First-principles data

crystal & symmetry & case & functional & remark & result \\
\hline
hexagonal WC & P-6m2, no. 187 & conduction electrons & HSE06 + SOC & - & Seebeck coefficient S at T = 300 K and doping concentration 1e+18 cm⁻³ 2 μV K⁻¹; Seebeck coefficient S at T = 300 K and doping concentration 1e+19 cm⁻³ 2 μV K⁻¹; Seebeck coefficient S at T = 300 K and doping concentration 1e+20 cm⁻³ 1 μV K⁻¹; Seebeck coefficient S at T = 300 K and doping concentration 1e+21 cm⁻³ -1 μV K⁻¹ \\
BaTa2O6 & Pmma, no. 51 & holes in the valence band & r2SCAN + SOC & - & Seebeck coefficient S at T = 300 K and doping concentration 1e+18 cm⁻³ 743 μV K⁻¹; Seebeck coefficient S at T = 300 K and doping concentration 1e+19 cm⁻³ 545 μV K⁻¹; Seebeck coefficient S at T = 300 K and doping concentration 1e+20 cm⁻³ 348 μV K⁻¹; Seebeck coefficient S at T = 300 K and doping concentration 1e+21 cm⁻³ 155 μV K⁻¹ \\
galena (PbS) & - & conduction electrons & r2SCAN + SOC & The undoped crystal's own electrons and holes change the coefficient by 10 μV/K or more up to 10¹⁸ per cm³ at 300 K, up to 10¹⁹ at 600 K and up to 10¹⁹ at 900 K, and the second set's often at heavier doping and lower temperature too. Those values hang on the gap, and on giving electrons and holes the same relaxation time. r2SCAN usually makes a gap too narrow. HSE06 gives these bands a gap of 0.29 eV & Seebeck coefficient S at T = 300 K and doping concentration 1e+18 cm⁻³ -267 μV K⁻¹; Seebeck coefficient S at T = 300 K and doping concentration 1e+19 cm⁻³ -132 μV K⁻¹; Seebeck coefficient S at T = 300 K and doping concentration 1e+20 cm⁻³ -55 μV K⁻¹ \\
La3TaO7 & Cmmm, no. 65 & holes in the valence band & HSE06 + SOC & - & Seebeck coefficient S at T = 300 K and doping concentration 1e+18 cm⁻³ 692 μV K⁻¹; Seebeck coefficient S at T = 300 K and doping concentration 1e+19 cm⁻³ 494 μV K⁻¹; Seebeck coefficient S at T = 300 K and doping concentration 1e+20 cm⁻³ 301 μV K⁻¹; Seebeck coefficient S at T = 300 K and doping concentration 1e+21 cm⁻³ 133 μV K⁻¹ \\
LuNbO4 & C2/m & holes & r2SCAN + SOC & The holes are so heavy that they may hop rather than move in bands, which the calculation assumes & Seebeck coefficient S at T = 300 K and doping concentration 1e+18 cm⁻³ 789 μV K⁻¹; Seebeck coefficient S at T = 300 K and doping concentration 1e+19 cm⁻³ 591 μV K⁻¹; Seebeck coefficient S at T = 300 K and doping concentration 1e+20 cm⁻³ 392 μV K⁻¹; Seebeck coefficient S at T = 300 K and doping concentration 1e+21 cm⁻³ 190 μV K⁻¹ \\
ordered HgTe0.25S0.75 & Pmn2_1, no. 31 & holes in the valence band & r2SCAN + SOC & The undoped crystal's own electrons and holes change the coefficient by 10 μV/K or more up to 10¹⁹ per cm³ at 300 K, up to 10²⁰ at 600 K and up to 10²⁰ at 900 K, and the second set's often at heavier doping and lower temperature too. Those values, of which some even have their sign reversed, hang on the gap, and on giving electrons and holes the same relaxation time. r2SCAN usually makes a gap too narrow & Seebeck coefficient S at T = 300 K and doping concentration 1e+18 cm⁻³ -64 μV K⁻¹; Seebeck coefficient S at T = 300 K and doping concentration 1e+19 cm⁻³ 93 μV K⁻¹; Seebeck coefficient S at T = 300 K and doping concentration 1e+20 cm⁻³ 133 μV K⁻¹; Seebeck coefficient S at T = 300 K and doping concentration 1e+21 cm⁻³ 51 μV K⁻¹ \\
GeS2 & P4_2/nmc, no. 137 & holes in the valence band & r2SCAN + SOC & - & Seebeck coefficient S at T = 300 K and doping concentration 1e+18 cm⁻³ 692 μV K⁻¹; Seebeck coefficient S at T = 300 K and doping concentration 1e+19 cm⁻³ 494 μV K⁻¹; Seebeck coefficient S at T = 300 K and doping concentration 1e+20 cm⁻³ 296 μV K⁻¹; Seebeck coefficient S at T = 300 K and doping concentration 1e+21 cm⁻³ 106 μV K⁻¹ \\
FeZrTe & F-43m, no. 216 & conduction electrons & r2SCAN + SOC & The undoped crystal's own electrons and holes change the coefficient by 10 μV/K or more up to 10¹⁸ per cm³ at 900 K, and the second set's often at heavier doping and lower temperature too. Those values hang on the gap, and on giving electrons and holes the same relaxation time. r2SCAN usually makes a gap too narrow. HSE06 gives these bands a gap of 1.77 eV & Seebeck coefficient S at T = 300 K and doping concentration 1e+18 cm⁻³ -731 μV K⁻¹; Seebeck coefficient S at T = 300 K and doping concentration 1e+19 cm⁻³ -533 μV K⁻¹; Seebeck coefficient S at T = 300 K and doping concentration 1e+20 cm⁻³ -338 μV K⁻¹; Seebeck coefficient S at T = 300 K and doping concentration 1e+21 cm⁻³ -166 μV K⁻¹ \\
Hg3CdS4 & I-42m & holes & r2SCAN + SOC & The undoped crystal's own electrons and holes change the coefficient by 10 μV/K or more up to 10¹⁸ per cm³ at 300 K, up to 10¹⁹ at 600 K and up to 10²⁰ at 900 K, and the second set's often at heavier doping and lower temperature too. Those values, of which some even have their sign reversed, hang on the gap, and on giving electrons and holes the same relaxation time. r2SCAN usually makes a gap too narrow. HSE06 gives these bands a gap of 0.82 eV & Seebeck coefficient S at T = 300 K and doping concentration 1e+18 cm⁻³ 490 μV K⁻¹; Seebeck coefficient S at T = 300 K and doping concentration 1e+19 cm⁻³ 363 μV K⁻¹; Seebeck coefficient S at T = 300 K and doping concentration 1e+20 cm⁻³ 188 μV K⁻¹; Seebeck coefficient S at T = 300 K and doping concentration 1e+21 cm⁻³ 57 μV K⁻¹ \\
α-Ag3VO4 & - & conduction electrons & HSE06 + SOC & - & Seebeck coefficient S at T = 300 K and doping concentration 1e+18 cm⁻³ -590 μV K⁻¹; Seebeck coefficient S at T = 300 K and doping concentration 1e+19 cm⁻³ -392 μV K⁻¹; Seebeck coefficient S at T = 300 K and doping concentration 1e+20 cm⁻³ -197 μV K⁻¹; Seebeck coefficient S at T = 300 K and doping concentration 1e+21 cm⁻³ -45 μV K⁻¹ \\
ordered CdTe0.5Se0.5 & P3m1, no. 156 & holes in the valence band & HSE06 + SOC & - & Seebeck coefficient S at T = 300 K and doping concentration 1e+18 cm⁻³ 393 μV K⁻¹; Seebeck coefficient S at T = 300 K and doping concentration 1e+19 cm⁻³ 208 μV K⁻¹; Seebeck coefficient S at T = 300 K and doping concentration 1e+20 cm⁻³ 80 μV K⁻¹; Seebeck coefficient S at T = 300 K and doping concentration 1e+21 cm⁻³ 25 μV K⁻¹ \\
Ba2TiO4 & P21/c & holes & HSE06 + SOC & - & Seebeck coefficient S at T = 300 K and doping concentration 1e+18 cm⁻³ 630 μV K⁻¹; Seebeck coefficient S at T = 300 K and doping concentration 1e+19 cm⁻³ 432 μV K⁻¹; Seebeck coefficient S at T = 300 K and doping concentration 1e+20 cm⁻³ 238 μV K⁻¹; Seebeck coefficient S at T = 300 K and doping concentration 1e+21 cm⁻³ 81 μV K⁻¹ \\
Al2MoO6 & P42/mnm & electrons & r2SCAN + SOC & The undoped crystal's own electrons and holes change the coefficient by 10 μV/K or more up to 10¹⁸ per cm³ at 900 K, and the second set's often at heavier doping and lower temperature too. Those values hang on the gap, and on giving electrons and holes the same relaxation time. r2SCAN usually makes a gap too narrow. HSE06 gives these bands a gap of 2.21 eV & Seebeck coefficient S at T = 300 K and doping concentration 1e+18 cm⁻³ -523 μV K⁻¹; Seebeck coefficient S at T = 300 K and doping concentration 1e+19 cm⁻³ -327 μV K⁻¹; Seebeck coefficient S at T = 300 K and doping concentration 1e+20 cm⁻³ -148 μV K⁻¹; Seebeck coefficient S at T = 300 K and doping concentration 1e+21 cm⁻³ -43 μV K⁻¹ \\
SrSeO3 & Pnma, no. 62 & holes in the valence band & HSE06 + SOC & - & Seebeck coefficient S at T = 300 K and doping concentration 1e+18 cm⁻³ 721 μV K⁻¹; Seebeck coefficient S at T = 300 K and doping concentration 1e+19 cm⁻³ 522 μV K⁻¹; Seebeck coefficient S at T = 300 K and doping concentration 1e+20 cm⁻³ 324 μV K⁻¹; Seebeck coefficient S at T = 300 K and doping concentration 1e+21 cm⁻³ 132 μV K⁻¹ \\
ordered CdTe0.5S0.5 & R3m, no. 160 & holes in the valence band & HSE06 + SOC & - & Seebeck coefficient S at T = 300 K and doping concentration 1e+18 cm⁻³ 403 μV K⁻¹; Seebeck coefficient S at T = 300 K and doping concentration 1e+19 cm⁻³ 216 μV K⁻¹; Seebeck coefficient S at T = 300 K and doping concentration 1e+20 cm⁻³ 80 μV K⁻¹; Seebeck coefficient S at T = 300 K and doping concentration 1e+21 cm⁻³ 18 μV K⁻¹ \\
TiSnF6 & C2/c, no. 15 & conduction electrons & r2SCAN + SOC & The electrons are so heavy that they may hop rather than move in bands, which the calculation assumes & Seebeck coefficient S at T = 300 K and doping concentration 1e+18 cm⁻³ -782 μV K⁻¹; Seebeck coefficient S at T = 300 K and doping concentration 1e+19 cm⁻³ -584 μV K⁻¹; Seebeck coefficient S at T = 300 K and doping concentration 1e+20 cm⁻³ -386 μV K⁻¹; Seebeck coefficient S at T = 300 K and doping concentration 1e+21 cm⁻³ -193 μV K⁻¹ \\